MACE-MPA-0 (machine-learned potential) gives Al1 Cu1 O2 (space group No. 160) a unit cell volume (hexagonal axes) of 138.8 Å³ and a number of atoms in the cell of 12.
r2SCAN predicts that Ir2 Ta1 (space group No. 65) has a unit cell volume (12 atoms) of 182.6 Å³.
r2SCAN predicts that ordered Ge0.2Si0.8P (space group No. 84) has a cell volume V (40 atoms) of 1072 Å³.
r2SCAN gives Al5As4Sb (space group I-4) a cell volume of 481.5 Å³ and a number of formula units Z of 2.
PET-OMat-S (machine-learned potential) predicts that P1 Ta2 (space group No. 62) has a volume of the conventional unit cell of 190.8 Å³ and a number of formula units Z of 4.
r2SCAN+D3(BJ) gives Mo3 S7 Sn1 Te1 (space group No. 156) a unit cell volume of 237.9 Å³ and a number of atoms in the cell of 12.
PBE predicts that Br1 Cl1 Pb1 (space group No. 129) has a cell volume of 190.3 Å³ and a number of atoms in the cell of 6.
r2SCAN gives MoZn7 (space group Fm-3m) a unit cell volume of 457.0 Å³ and a number of atoms in the cell of 32.
r2SCAN gives Ti2NiGe2 (space group Immm) a unit-cell volume of 148.0 Å³, a number of atoms in the cell of 10 and a volume per atom of 14.80 Å³.
r2SCAN+rVV10 gives Ba4 Br3 N1 (space group No. 31) a cell volume (16 atoms) of 626.2 Å³.
PET-MAD-S 1.6 (machine-learned potential) gives ordered In0.5Al0.5P (space group No. 8) a cell volume of 551.4 Å³ and a number of atoms in the cell of 24.
rVV10 gives I6 Mg1 Sr2 (space group No. 12) a volume of the conventional unit cell (Z = 2) of 752.3 Å³.
MACE-MPA-0+D3(BJ) (machine-learned potential) predicts that C6H3F5O3Se (space group P-1) has a volume of the conventional unit cell of 433.1 Å³, a number of formula units Z of 2 and a volume per atom of 12.03 Å³.
PBE predicts that In1 O3 Sc1 (space group No. 155) has a cell volume (hexagonal axes) of 378.0 Å³ and a number of formula units Z of 6.
HSE06 predicts that YLuNb2O8 (space group Cm) has a conventional cell volume of 358.9 Å³, a number of atoms in the cell of 24 and a volume per atom of 14.96 Å³.
PBE predicts that C1 Ge2 Sn3 (space group No. 156) has a cell volume V of 143.6 Å³ and a number of atoms in the cell of 6.
r2SCAN predicts that Mg3 S2 Se4 Zn3 (space group No. 8) has a unit cell volume of 558.5 Å³ and a number of formula units Z of 2.
PBEsol gives Co2 Cu6 Ni1 Pt1 (space group No. 6) a cell volume (Z = 1) of 115.0 Å³.
HSE06 gives ReB2-type RuB2 a unit cell volume (6 atoms) of 52.43 Å³.
PBE predicts that Ru2 Ta1 Ti1 (space group No. 123) has a conventional cell volume of 61.02 Å³ and a number of formula units Z of 1.
r2SCAN+D3(BJ) predicts that C7H5NTe5 (space group No. 2) has a unit-cell volume (Z = 2) of 614.4 Å³.
SevenNet-0 (machine-learned potential) predicts that O6 Th1 Ti2 (space group No. 12) has a unit cell volume (Z = 2) of 237.5 Å³.
PBEsol gives InCdAs2 (space group P2/m) a conventional cell volume (Z = 1) of 92.93 Å³.
r2SCAN+rVV10 gives Ca2 La1 O6 Ru1 (space group No. 7) a unit-cell volume (Z = 2) of 262.0 Å³.
LDA gives Au1 C1 Zr2 (space group No. 194) a unit cell volume (Z = 2) of 129.6 Å³.
PET-OMAD-S+D3(BJ) (machine-learned potential) gives Cs2 I4 Se1 (space group No. 139) a unit cell volume (14 atoms) of 620.8 Å³ and a volume per atom of 44.34 Å³.
r2SCAN+rVV10 gives Ra2CaTe3 (space group P-3m1) a volume of the unit cell of 249.3 Å³ and a number of formula units Z of 1.
vdW-DF-C09 gives Al1 Ga1 Na2 Te4 (space group No. 121) a unit cell volume of 445.4 Å³ and a number of formula units Z of 2.
HSE06 predicts that ordered Sn1.5Ge1.5C2 (space group No. 160) has a volume of the conventional unit cell (hexagonal axes) of 508.3 Å³, a number of atoms in the cell of 30 and a volume per atom of 16.94 Å³.
r2SCAN+D4 predicts that MgIn2P2 (space group P63/mmc) has a unit cell volume of 225.7 Å³ and a number of formula units Z of 2.
HSE06 gives Hf1 Mo1 N2 (space group No. 166) a unit-cell volume (hexagonal axes) of 129.0 Å³ and a number of atoms in the cell of 12.
r2SCAN predicts that Hf3 N16 Na4 Ti9 (space group No. 6) has a unit cell volume of 348.2 Å³ and a number of atoms in the cell of 32.